DFT results

r²SCAN run on BaSrMg5Hg5 (Pmmm) finished: cell volume = 310.8 Å³, number of formula units Z = 1
GGA-PBEsol run on monoclinic HfZrS₄ (P2₁/c, monoclinic) finished: volume of the unit cell = 259.2 Å³, number of formula units Z = 2, volume per atom = 21.60 Å³
rigid-ion Morse (force field) run on tetragonal Sr₂SnTiO₆ (I4/m, tetragonal) (remark: doubtful) finished: volume of the unit cell (Z = 2) = 254.7 Å³
r²SCAN run on rhombohedral K₃Rh₂O₆ (R3̄, rhombohedral) finished: unit-cell volume (hexagonal axes) = 1057 Å³, number of formula units Z = 6
revPBE run on Al2PSb (R3m) finished: cell volume (hexagonal axes) = 308.0 Å³, number of formula units Z = 3, volume per atom = 25.66 Å³
GGA-PBEsol run on tetragonal MoCo₃Pt₄ (I4/mmm, tetragonal) finished: conventional cell volume = 213.9 Å³, number of formula units Z = 2, volume per atom = 13.37 Å³
r2SCAN+rVV10 run on SnAs (Pnnm) finished: unit-cell volume (8 atoms) = 205.8 Å³
r²SCAN run on orthorhombic LaCuIn₃ (Fmm2, orthorhombic) finished: unit-cell volume (Z = 4) = 478.8 Å³
GGA-PBEsol run on K2NaIrF6 (Fm-3m) finished: unit cell volume (40 atoms) = 593.4 Å³, volume per atom = 14.83 Å³
r²SCAN run on tetragonal CaMnC (P4₂/nnm, tetragonal) finished: unit cell volume (12 atoms) = 209.6 Å³, volume per atom = 17.47 Å³
r²SCAN run on monoclinic Li₃InCo₂O₆ (C2/m, monoclinic) finished: unit-cell volume (Z = 2) = 214.7 Å³, volume per atom = 8.946 Å³
r2SCAN+rVV10 run on tetragonal InAl₄P₅ (I4̄, tetragonal) finished: volume of the unit cell = 426.4 Å³, number of formula units Z = 2
SevenNet-0 (machine-learned potential) run on orthorhombic VZn₃ (Cmcm, orthorhombic) finished: conventional cell volume (16 atoms) = 232.0 Å³
HSEsol run on tetragonal Ag₁₆Mg₇PdSi₈Se₃₂ (P4̄2m, tetragonal) finished: conventional cell volume (64 atoms) = 1564 Å³
SevenNet-l3i5+D3(BJ) (machine-learned potential) run on monoclinic In₂GaAlO₆ (Cm, monoclinic) finished: conventional cell volume = 227.8 Å³, number of formula units Z = 2, volume per atom = 11.39 Å³
MACE-MPA-0 (machine-learned potential) run on orthorhombic Ba₇SrPd₂Au₆ (Fmm2, orthorhombic) finished: cell volume = 2146 Å³, number of atoms in the cell = 64
r2SCAN+rVV10 run on rhombohedral ScCu₄P₂ (R3̄m, rhombohedral) finished: unit-cell volume (hexagonal axes) = 278.2 Å³, number of atoms in the cell = 21
r2SCAN+rVV10 run on monoclinic MoO₃ (Pm, monoclinic) finished: unit cell volume = 256.6 Å³, number of atoms in the cell = 20
GGA-PBE run on CsCl-type YZn finished: unit cell volume = 46.11 Å³, number of atoms in the cell = 2
HSEsol run on tetragonal Li₂BaBi₂ (I4/mmm, tetragonal) finished: unit cell volume = 280.3 Å³, number of atoms in the cell = 10
BEEF-vdW run on SnBr2 (P-3m1) finished: unit cell volume (Z = 1) = 114.1 Å³
DFT-LDA run on orthorhombic NaFe₄S₄ (Cmmm, orthorhombic) finished: cell volume V = 288.9 Å³, number of formula units Z = 2
GGA-PBEsol run on orthorhombic LaCoSi₂ (Cmcm, orthorhombic) finished: volume of the unit cell = 278.6 Å³, number of formula units Z = 4, volume per atom = 17.41 Å³
vdW-DF-cx run on monoclinic AuCl₃ (P2₁/c, monoclinic) finished: volume of the conventional unit cell (Z = 4) = 427.0 Å³